{"compound": "Ba2CaMgPb2", "space_group": "P-4m2", "method": "r2SCAN meta-GGA", "total spin moment [μB/formula unit]": 0.00}